Simulation summary

Calculations on GaRhRuMn [#216] with r²SCAN + SOC yield an orbital moments (spins along [1 −1 1], Rh) of -0.004 μB. Calculations on V2Fe3Zn [P4/mmm] with r²SCAN + SOC yield an orbital moments (spins along c, V) of -0.019 μB and an orbital moments (spins along a, V) of -0.022 μB. Calculations on NaMg2VF8 [Cmmm] with r²SCAN + SOC yield an orbital moments (spins along c, V) of -0.046 μB and an orbital moments (spins along b, V) of -0.038 μB. Calculations on VSnI4 [#12] with r²SCAN + SOC yield an orbital moments (spins along [0.46 0 1], V) of 0.024 μB and an orbital moments (spins along b, V) of 0.018 μB. With r²SCAN + SOC, we obtain for Ga2Co2LaB [#123] an orbital moments (spins along c, Co) of 0.028 μB, an orbital moments (spins along a, Co) of 0.036 μB and an orbital moments (spins along a, B) of 0.000 μB. With r²SCAN + SOC, we obtain for Ti4CoZn [P4/mmm] an orbital moments (spins along c, Co) of 0.036 μB and an orbital moments (spins along a, Co) of 0.038 μB. Calculations on caesium silver iron chloride (Cs2AgFeCl6) [#225] with r²SCAN + SOC yield an orbital moments (spins along c, Ag) of 0.005 μB and an orbital moments (spins along a, Ag) of 0.001 μB. Calculations on Al2VTi2 [#38] with r²SCAN + SOC yield an orbital moments (spins along b, V) of -0.015 μB and an orbital moments (spins along c, V) of -0.014 μB. Calculations on Fe2HfSc [#123] with r²SCAN + SOC yield an orbital moments (spins along c, Fe) of 0.051 μB. Calculations on hcp cobalt metal with r²SCAN + SOC yield an orbital moments (spins along c, Co) of 0.083 μB and an orbital moments (spins along a, Co) of 0.079 μB. Calculations on SnCo3Mg2 [#194] with r²SCAN + SOC yield an orbital moments (spins along c, Co) of 0.094 μB and an orbital moments (spins along a, Co) of 0.069 μB. With r²SCAN + SOC, we obtain for AuRh2V2 [#127] an orbital moments (spins along c, Rh) of 0.007 μB, an orbital moments (spins along c, Au) of 0.018 μB, an orbital moments (spins along a, Rh) of 0.004 μB and an orbital moments (spins along a, Au) of 0.004 μB. Calculations on Al2IrCo2FeMn2 [#115] with r²SCAN + SOC yield an orbital moments (spins along c, Fe) of 0.057 μB and an orbital moments (spins along a, Fe) of 0.042 μB. With r²SCAN + SOC, we obtain for YVFe11 [Imm2] an orbital moments (spins along c, V) of -0.029 μB and an orbital moments (spins along b, V) of -0.029 μB. With r²SCAN + SOC, we obtain for Al3CoHf2 [#194] an orbital moments (spins along c, Co) of 0.107 μB and an orbital moments (spins along a, Co) of 0.074 μB. Calculations on ordered Hf0.5Zr0.5Co [#123] with r²SCAN + SOC yield an orbital moments (spins along c, Zr) of -0.006 μB and an orbital moments (spins along c, Co) of 0.058 μB.